r²SCAN run on WNiPt6 (I4/mmm) finished: bare intraband plasma frequency ħω_p = 4.55 eV, minimum unscreened ħω_p over polarizations = 4.05 eV, LSPR quality factor −ε′/ε″ (λ = 633 nm) = 0.33, solar-weighted absorptance of an optically thick sample = 30 %, daylight transmission at 10 nm thickness = 13 %, width of the hyperbolic region = 0.00 eV
r2SCAN+rVV10 run on AlF5In2 (Cmcm, no. 63) finished: hydrostatic pressure coefficient of the energy gap = -203 meV/GPa, calculated band-gap deformation potential dE_g/d ln V = 2.65 eV, calculated slope of the minimum direct gap vs. ln(V/V0) = 2.61 eV, bulk modulus under hydrostatic loading = 13.0 GPa
r²SCAN run on Au3Bi4Cs2 (Fmmm, no. 69) finished: net magnetization = 0.00 μ_B/atom
r²SCAN run on AlNiRh2 (P4/mmm, no. 123) finished: atomic volume = 12.8 Å³ per atom
r²SCAN run on N3VZn2 (Cmc21, no. 36) (remark: signs depend on the cell's orientation) finished: r33^el = -3.92 pm/V, r42^el = 1.39 pm/V, r23^el = 1.44 pm/V, r51^el = 1.56 pm/V, r13^el = 1.47 pm/V
r²SCAN run on Fe2Ir3 (R-3m, no. 166) finished: real part of the dielectric function at 633 nm = -16, optical dielectric constant (imaginary part, 633 nm) = 30
HSE run on Br3O3Ta2 (Amm2, no. 38) finished: net magnetization = 0.00 μ_B/atom
r2SCAN+rVV10 with HSE06 band edges run on Cd2Se3Zn (Imm2, no. 44), substitutional Li impurity at the Cd site (LiCd), defect formation energy minimized over growth conditions (remark: further charges may be stable) finished: defect formation energy of the +1 charge state for EF at the valence band edge = 1.35 eV, defect formation energy of the 0 charge state for EF at the valence band edge = 1.02 eV, defect formation energy of the -1 charge state for EF at the valence band edge = 1.12 eV
r2SCAN+rVV10 run on amorphous silicon aluminum oxynitride (Al/(Si+Al) = 0.16, N/(N+O) = 0.59) (remark: a learned potential made the glass) finished: mass density (ρ) = 2.92 g/cc
MACE-MPA-0 (machine-learned potential) run on Cd4MgSr (P4/mmm, no. 123) finished: GH = 10.18 GPa, Young's modulus E in the Hill approximation = 27.38 GPa, stiffness matrix element C11 = 31.79 GPa, stiffness matrix element C12 = 25.27 GPa, stiffness matrix element C13 = 27.18 GPa, stiffness matrix element C33 = 50.64 GPa
r²SCAN run on In3S6Sc (R3, no. 146), at T = 600 K finished: lattice thermal conductivity κL = 1.5 W/(m K), lattice contribution to thermal conductivity in the isotopically pure limit = 1.5 W/(m K), κph with boundary scattering for 100 nm grains = 1.1 W/(m K), phononic thermal diffusivity = 0.80 mm²/s, volumetric heat capacity at constant volume = 1.84 MJ/(m³ K), anharmonic linewidth/frequency (heat-capacity-weighted, %) = 6.5
r2SCAN+rVV10 run on beta-I2Pt finished: G-modulus = 11.2 GPa, E-modulus = 27.9 GPa, negative ratio of transverse to axial strain = 0.25, calculated density = 7.68 g/cc, bulk modulus under hydrostatic loading = 18.2 GPa, universal anisotropy index (5G_V/GR + KV/KR − 6) = 2.0 [experiment: density 7.65 g/cm³]
r²SCAN run on Al3La2Pd2 (C2/m, no. 12) finished: 5d-projected electron count per La site in the occupied bands = 2.2, occupied La 5d band center relative to the Fermi level = -1.92 eV, 4f-projected electron count per La site in the occupied bands = 0.2, occupied La 4f band center relative to the Fermi level = -1.67 eV, 4d-projected electron count per Pd site in the occupied bands = 9.3, occupied Pd 4d band center relative to the Fermi level = -3.77 eV
GGA-PBEsol run on GeO4Ti (P21212, no. 18) finished: lowest zone-centre optic mode frequency (negative when imaginary) = 161.5 cm-1, mean κ_lat (T = 300 K) = 9.091 W/(m K), average lattice thermal conductivity of the isotopically pure crystal at room temperature = 9.186 W/(m K)
r2SCAN+rVV10 run on Au(111) [Fm-3m] on a Pd7Se2(10-1) [P21/c] substrate finished: interface separation energy = 2.36 J/m², smallest cross-interface atomic separation = 2.60 Å, contact potential difference = 0.192 eV
r²SCAN run on tetragonal As2BaNi2 (I4/mmm, no. 139) finished: lightness (L*) = 65, a* = 2, CIELAB b* = 7, chroma in the CIE L*a*b* colour space = 7
r²SCAN run on Sc2CoNiAl (Imm2) finished: Co quadrupolar coupling magnitude = 39.5 MHz, Co NQR frequency ν_NQR (highest line) = 8.14 MHz, principal EFG component Vzz at the Ni site = 5.57 ×10²¹ V/m², asymmetry parameter η of the Ni EFG tensor = 0.49, Ni quadrupolar coupling magnitude = 21.8 MHz, Ni NQR frequency ν_NQR (highest line) = 11.3 MHz
r2SCAN+SOC run on IrNbO6Sr2 (C2/m, no. 12) (remark: The undoped crystal's own electrons and holes change the coefficient by 10 μV/K or more up to 10¹⁸ per cm³ at 900 K, and the second set's often at heavier doping and lower temperature too. Those values hang on the gap, and on giving electrons and holes the same relaxation time. r2SCAN usually makes a gap too narrow. HSE06 gives these bands a gap of 2.55 eV) finished: 900 K thermoelectric power (TEP) without doping = -620 uV/K
r2SCAN with HSE06 band edges run on zinc-blende GaAs (F-43m), Ti on Ga's site finished: PL FWHM (300 K, electron capture, initial charge +1) = 0.19 eV
r²SCAN run on K4PtHf4O12 (P-3m1), (11-22) surface (remark: perhaps lowered by a distortion) finished: E_surf = 1.23 J/m²
r2SCAN+rVV10 run on CdAlPS (R3m) (remark: doubtful: it includes the strain energy of another functional's geometry) finished: formation energy = -0.78 eV per atom
r2SCAN+rVV10 with HSE06 band edges run on InN(10-10) [P63mc]/InF3(01-12) [R-3c] heterostructure finished: valence band offset of InN with respect to InF3 = 4.35 eV, conduction band offset of InN with respect to InF3 = -1.40 eV
r2SCAN+rVV10 run on InGaN2(100) [Pmc21] [wurtzite (11-20)] on an Al2O3(100) [C2/m] substrate finished: interface separation energy = 0.815 J/m², smallest cross-interface atomic separation = 2.03 Å, potential step due to the interface dipole = 0.224 eV
r²SCAN run on AgBi2Pd8 (Immm, no. 71) finished: dNN(Pd–Bi) = 2.76 Å, minimum Pd–Pd interatomic distance = 2.78 Å, dNN(Pd–Ag) = 2.79 Å
r²SCAN run on AlCr3Mn2Se8 (R-3m, no. 166), at T = 600 K finished: third-order force as a percentage of the second-order force for classical thermal displacements = 25, four-phonon share of heat-carrying phonon scattering in per cent = 9, coherences' conductivity κC as a percentage of total lattice thermal conductivity = 5
rVV10 run on Sb3AlSe2S2Te2 (Cm) (remark: without LO-TO splitting) finished: top zone-centre optical mode = 310 cm-1
r2SCAN+rVV10 run on Br2FLa (R3m, no. 160) finished: in-plane (ab) hole effective mass = 2.6 m_0, hole effective mass along [001] = 0.54 m_0
r2SCAN+rVV10 run on CaCl5CsTl2 (Immm, no. 71) finished: atomic volume = 33.0 Å³ per atom
SevenNet-0 (machine-learned potential) run on YGaSiGe (P4/mmm), 2 + 2 superlattice finished: formation energy = -0.43 eV per atom
r2SCAN+rVV10 run on C18H28Cl4N4O10S2Zn (P-1), (1-10) surface, ending in H (out of CHS) over H (out of CH), H, C (out of CH), CH (out of COH), half a plane of H, N, H (out of CH), Cl, C (out of CH), half a plane of H, O (out of COH), H, Cl, O, H (out of CH), H, CH2, C (out of CH), CH, H, CS (out of CHS) and C2O2 finished: calculated band gap at the surface = 3.63 eV
r²SCAN run on Ir2La5 (C2/c, no. 15), neutral vacant La site (VLa), 8f site at (0.22, 0.06, 0.33), La-rich conditions finished: defect formation energy without geometry optimisation = 2.59 eV
r²SCAN run on In5MgSn2 (Pbam, no. 55) finished: width of the hyperbolic region = 0.00 eV, mean imaginary part of the interband dielectric function from 800 to 2500 nm = 80